Within PET-MAD, harmonic, on a structure that the potential relaxed and DFT didn't, orthorhombic CuTiO2 (Pmma, no. 51) is found to have a ratio of the lowest phonon gap's upper edge to its lower (1 if there is no gap) by a learned potential of 1, a zero-point energy by a learned potential of 59.4 meV per atom and a vibrational entropy at 298 K by a learned potential of 87.2 J/(mol K).
inverse perovskite Ti3InC was studied in GGA-PBEsol, where its mean linear thermal expansion coefficient at 300 K equals 6.799 10⁻⁶/K, its mean Grüneisen parameter at 300 K equals 1.359, its heat capacity at constant pressure at 300 K equals 107.35 J/(mol K) and its entropy at 298.15 K equals 121.95 J/(mol K).
Within PET-OMAD-S (machine-learned potential), trigonal MgCd2S3 (P-3m1, no. 164) is found to have an entropy at 298.15 K of 207.48 J/(mol K).
Within r2SCAN meta-GGA, orthorhombic SrCaAu3 (Cmcm, no. 63) is found to have an energy above hull of 6 meV/atom, a cohesive energy of 3.65 eV/atom, a states at Fermi level of 0.38 per eV per atom, an unenhanced Sommerfeld coefficient of 4.45 mJ/(mol K²), a density of 9.35 g/cm³ and a formation energy with spin-orbit coupling of -0.810 eV/atom.
Within PBEsol+DMFT, Nb2CSb MAX phase (P63/mmc, no. 194) is found to have an electronic heat capacity coefficient γ of 7.416 mJ/(mol K²).
tetragonal LaPd6Sn (P4/mmm, no. 123) was studied in r2SCAN meta-GGA, where its energy above hull equals 24 meV/atom, its cohesive energy equals 4.61 eV/atom, its states at Fermi level equals 0.24 per eV per atom, its unenhanced Sommerfeld coefficient equals 4.48 mJ/(mol K²), its density equals 10.74 g/cm³ and its formation energy with spin-orbit coupling equals -0.631 eV/atom.
Within a learned potential, harmonic, at constant volume, without any electrons' part, on a structure that the potential relaxed and DFT didn't, rhombohedral CuSn2SbTe4 (R3m, no. 160) is found to have a harmonic heat capacity at 298 K by a learned potential of 196.0 J/(mol K).
Within r2SCAN meta-GGA, hexagonal Sc3RhGa3Ge2 (P-62m, no. 189) is found to have an energy above hull of 0.0 meV/atom, a cohesive energy of 4.60 eV/atom, a states at Fermi level of 0.26 per eV per atom, an unenhanced Sommerfeld coefficient of 5.49 mJ/(mol K²) and a density of 6.35 g/cm³.
Within r2SCAN meta-GGA, orthorhombic Y2Ni9Ga (Cmmm, no. 65) is found to have an energy above hull of 4 meV/atom, a cohesive energy of 4.79 eV/atom, a states at Fermi level of 0.72 per eV per atom, an unenhanced Sommerfeld coefficient of 20.3 mJ/(mol K²) and a density of 7.95 g/cm³.
orthorhombic LiPd2AgH2 (Cmmm, no. 65) was studied in r2SCAN meta-GGA, where its energy above hull equals 42 meV/atom, its cohesive energy equals 3.13 eV/atom, its states at Fermi level equals 0.15 per eV per atom, its unenhanced Sommerfeld coefficient equals 2.10 mJ/(mol K²) and its density equals 8.29 g/cm³.
Within PBEsol+DMFT, ZrPdGe (P63mc) is found to have an electronic heat capacity coefficient γ of 2.250 mJ/(mol K²).
Within r²SCAN+rVV10, monoclinic LaMgInBi3 (P21/m, no. 11) is found to have an energy above hull of 61 meV/atom, a cohesive energy of 3.21 eV/atom, a states at Fermi level of 0.26 per eV per atom, an unenhanced Sommerfeld coefficient of 3.60 mJ/(mol K²), a density of 8.08 g/cm³ and a formation energy with spin-orbit coupling of -0.465 eV/atom.